First-principles data

crystal & space group & case & functional & remark & result \\
\hline
HfMoSn$_{4}$ & #140 & - & r2SCAN meta-GGA & - & density of electronic states at ε$_{F}$ 0.17 per eV per atom \\
Ti$_{4}$Nb$_{4}$Rh & #139 & - & r2SCAN meta-GGA & - & ε$_{2}$ at 3 eV excluding the intraband (Drude) term 18; ε$_{2}$ at 5 eV excluding the intraband (Drude) term 11 \\
TlCrSnBr$_{6}$ & #149 & - & r²SCAN+U+rVV10 & - & normalized first moment of the occupied Sn 5s projected density of states about the VBM -4.91 eV; number of 5p electrons per tin atom in filled states 1.4; number of 4p electrons per bromine atom in filled states 5.4; normalized first moment of the occupied Br 4p projected density of states about the VBM -2.47 eV \\
Ti$_{2}$MnCoRh$_{2}$Ga$_{2}$ & #115 & - & r²SCAN + SOC & - & m$_{orb}$(Ti) for M ∥ c 0.000 μB; m$_{orb}$(Co) for M ∥ c 0.042 μB; m$_{L}$(Ti) with spins along the a direction -0.003 μB; m$_{L}$(Co) with spins along the a direction 0.044 μB \\
Co$_{5}$Si & #10 & - & v2-sregTM & - & density of states N(E) averaged over approximately E$_{F}$ ± 0.4 eV 1.057 states/eV per atom; spin polarization around the Fermi energy -62.29 %; max. atomic spin moment m$_{s}$ 1.587 μB \\
CaAg$_{2}$S$_{2}$ & #164 & - & r2SCAN meta-GGA & - & heat of formation -1.04 eV/atom \\
NiMn(OH)$_{2}$Cl$_{2}$ & #156 & - & r²SCAN+U+rVV10 & - & hull distance 37 meV per atom; crystal density 3.55 g/cc \\
BaSn$_{2}$S$_{4}$(100) surface & #62 & terminated by Ba over 2 S & r²SCAN+rVV10 & - & surface energy σ 0.51 J/m2 \\
MgCuIn & P-62m & - & r2SCAN meta-GGA & - & bulk modulus B 71 GPa \\
Tb$_{2}$O$_{2}$S & #164 & temp. 600 K & r2SCAN meta-GGA & - & phonon frequency at which cumulative κ$_{lat}$ reaches 50% of the total 71 cm-1; phonon frequency at which cumulative κ$_{lat}$ reaches 90% of the total 151 cm-1 \\
CoNi$_{2}$Ge$_{3}$ & #123 & - & PET-OMat-S (machine-learned potential) & - & lowest Γ-point phonon frequency excluding acoustic modes (imaginary reported as negative) 45.70 cm-1 \\
Ba$_{3}$SrZn$_{2}$W$_{2}$O$_{12}$ & #160 & - & r2SCAN meta-GGA & signs depend on the cell's orientation & ionic contribution to the electro-optic coefficient r$_{22}$ 0.64 pm/V; ionic contribution to the electro-optic coefficient r$_{33}$ -0.60 pm/V; ionic contribution to the electro-optic coefficient r$_{51}$ 0.55 pm/V; ionic contribution to the electro-optic coefficient r$_{13}$ 0.35 pm/V \\